Simulation summary

Q: What does PBEsol + spin-orbit coupling give for Hf₂Au (space group No. 139)?
A: The electron–phonon coupling constant λ is 0.38, the share of the total EPC constant due to the three lowest-frequency phonon branches is 77 %, the superconducting T_c is 0.00 K, the T_c (anisotropic) is 0.15 K, the phonon-enhanced Sommerfeld coefficient is 4.0 mJ/(K² mol of formula units) and the spin-summed density of states at the Fermi energy is 0.41 per eV per atom.

Q: What does r²SCAN give for HfTi₇N₈ (space group No. 225)?
A: The electron–phonon coupling constant λ is 0.81, the share of the total EPC constant due to the three lowest-frequency phonon branches is 8 %, the superconducting T_c is 13 K, the T_c (anisotropic) is 13 K, the superconducting transition temperature from the McMillan formula is 14 K and the Allen-Dynes superconducting critical temperature is 14 K.

Task: estimate the r²SCAN result for BaPd₂P₂ (space group No. 123).
Answer: electron–phonon coupling constant λ 0.33, share of the total EPC constant due to the three lowest-frequency phonon branches 27 %, superconducting T_c 0.00 K, T_c (anisotropic) 0.00 K, phonon-enhanced Sommerfeld coefficient 3.1 mJ/(K² mol of formula units) and spin-summed density of states at the Fermi energy 0.20 per eV per atom

Q: What does GGA-PBEsol give for CrIr₃ (space group No. 221)?
A: The λ_ep (minority spin) is 0.24 and the spin-resolved λ_tr for the minority channel is 0.25.

Q: What does r²SCAN give for SrRh₄As₁₂ (space group No. 204)?
A: The electron–phonon coupling constant λ is 0.69, the share of the total EPC constant due to the three lowest-frequency phonon branches is 9 %, the superconducting T_c is 4.9 K, the T_c (anisotropic) is 5.4 K, the superconducting transition temperature from the McMillan formula is 5.3 K and the Allen-Dynes superconducting critical temperature is 5.5 K.

Task: estimate the r²SCAN result for YScPt₂Ga₂ (space group No. 164).
Answer: electron–phonon coupling constant λ 0.59, share of the total EPC constant due to the three lowest-frequency phonon branches 52 %, superconducting T_c 1.2 K, T_c (anisotropic) 1.3 K, superconducting transition temperature from the McMillan formula 1.4 K and Allen-Dynes superconducting critical temperature 1.5 K

Q: What does r²SCAN give for ZrTiAs (space group No. 139)?
A: The electron–phonon coupling constant λ is 0.21, the share of the total EPC constant due to the three lowest-frequency phonon branches is 21 %, the superconducting T_c is 0.00 K, the T_c (anisotropic) is 0.00 K, the phonon-enhanced Sommerfeld coefficient is 3.7 mJ/(K² mol of formula units) and the spin-summed density of states at the Fermi energy is 0.43 per eV per atom.

Q: What does r²SCAN give for SrIr2Ge2 (space group I4/mmm)?
A: The electron–phonon coupling constant λ is 0.23, the share of the total EPC constant due to the three lowest-frequency phonon branches is 45 %, the superconducting T_c is 0.00 K, the T_c (anisotropic) is 0.00 K, the phonon-enhanced Sommerfeld coefficient is 3.4 mJ/(K² mol of formula units) and the spin-summed density of states at the Fermi energy is 0.23 per eV per atom.